Formula	Space group	Functional	Weighted electron mobility μ(m*_DOS/me)^(3/2) [cm²/Vs]	Mobility of electrons parallel to the crystallographic c axis [cm²/Vs]
chalcopyrite silver aluminium sulfide	I-42d	PBEsol, with HSE06's band energies	39	330